Calculated properties

Ba7Ga3O2 (Cmmm) / PBEsol / DOS within ~0.4 eV of EF 0.620 states/eV per atom
Ba4SbS2 (P21/m), neutral H interstitial, 28-atom cell / LDA / DOS within ~0.4 eV of EF 0.448 states/eV per atom